Simulation summary

Within r2SCAN+D3(BJ)-ATM, TiS [P-6m2] is found to have a unit cell volume of 29.29 Å³, a number of atoms in the cell of 2 and a volume per atom of 14.64 Å³.
Within OFR2, USi3 [Pm-3m] is found to have a unit cell volume of 63.71 Å³ and a number of atoms in the cell of 4.
Within r2SCAN+rVV10, K2SnTe5 [I4/mcm] is found to have a unit cell volume of 1101 Å³ and a number of atoms in the cell of 32.
Within HSE06+D3, LaFClI [R3m] is found to have a unit cell volume (hexagonal axes) of 340.1 Å³ and a number of formula units Z of 3.
IrPtB [Pnma] was studied in r2SCAN+rVV10, where its unit cell volume equals 145.6 Å³, its number of formula units Z equals 4 and its volume per atom equals 12.13 Å³.
TlPbGaS3 [Cmcm] was studied in r2SCAN+rVV10, where its unit cell volume (Z = 4) equals 638.6 Å³.
Within r²SCAN, Pd5Zn2Al [Pbam] is found to have a unit cell volume of 227.8 Å³ and a number of atoms in the cell of 16.
Within HSE, InGa2Al3As6 [P3m1] (remark: doubtful: the cell isn't fully relaxed) is found to have a unit cell volume of 283.8 Å³ and a number of atoms in the cell of 12.
Within SOGGA, Ta2CuAl [I4/mmm] is found to have a unit cell volume of 122.7 Å³, a number of atoms in the cell of 8 and a volume per atom of 15.34 Å³.
cubic K2ReBr6 [Fm-3m] was studied in r²SCAN (remark: not the ground state), where its unit cell volume (Z = 4) equals 1142 Å³.
(C2H6O)2(Br2) [C2/m] was studied in r2SCAN+D4, where its unit cell volume equals 459.6 Å³ and its number of formula units Z equals 2.
CdCl2-type NiI2 was studied in r2SCAN+rVV10, where its unit cell volume (hexagonal axes) equals 263.2 Å³ and its number of atoms in the cell equals 9.